First-principles data

compound, space group, case, theory, remark, result
LiCa2FeN2, P42/mnm, (001) surface, r2SCAN, -, surface energy 1.23 J/m²
Al9Fe3Y2, "C2/c, #15", -, r2SCAN, -, minimum iron–aluminum bond distance d_min 2.50 angstrom; minimum yttrium–aluminum bond distance d_min 3.01 angstrom
NbSbO5, "P2_1/c, #14", -, HSE06, -, ΔEf -2.02 eV atom⁻¹
48.3ZrO2·19.3Ta2O5·18.6Nb2O5·13.8GeO2 glass, -, -, r2SCAN+rVV10, a learned potential made the glass, harmonic specific heat at 100 K 0.164 J/g·K; harmonic specific heat at 150 K 0.249 J/g·K; harmonic specific heat at 200 K 0.314 J/g·K; harmonic specific heat at 250 K 0.363 J/g·K; harmonic specific heat at room temperature 0.399 J/g·K; harmonic specific heat at 400 K 0.447 J/g·K
L10 PtCo, -, -, LDA, -, lowest zone-center optical phonon frequency (negative if imaginary) 169.0 cm-1
ZnCs3Cl5, "I4/mcm, #140", holes, r2SCAN + SOC, "The holes are so heavy that they may hop rather than move in bands, which the calculation assumes", maximum S²σ/τ at room temperature 14 ×10¹⁰ W/(m K² s); maximum S²σ/τ at 600 K 15 ×10¹⁰ W/(m K² s); maximum S²σ/τ at 900 K 13 ×10¹⁰ W/(m K² s)
KTl6In7S14, R-3, -, r2SCAN, -, magnetic moment per atom 0.00 μ_B/atom
NbTlK2O4, "Fmm2, #42", -, r2SCAN, -, electron occupation of the 4d subshell per niobium atom 2.7; centre of gravity of the occupied Nb 4d states with respect to the top of the valence band -3.02 eV; electron occupation of the 2p subshell per oxygen atom 4.9; centre of gravity of the occupied O 2p states with respect to the top of the valence band -1.92 eV
RhSr2SbO6, "P2_1/c, #14", "N at the O position, 4e (0.32, 0.01, 0.26)", DD-RSH-CAM, -, (+/0) donor level above the valence band 0.07 eV; (+/0) donor level below the conduction band 2.93 eV; (0/-) acceptor level above the valence band 2.30 eV; (0/-) acceptor level below the conduction band 0.69 eV
AlNi6Ti5, "Immm, #71", -, r2SCAN, -, d(log moment)/d(log volume) 3.33; bulk modulus under hydrostatic loading 168 GPa
ordered HfAs0.5P0.5, "R3m, #160", -, r2SCAN, -, g(EF) 0.11 per eV per atom
In2Ni2Sc, "P4/nmm, #129", -, r2SCAN, -, λ at the reflectance dip 410 nm; R_min at the reflectivity dip 51 %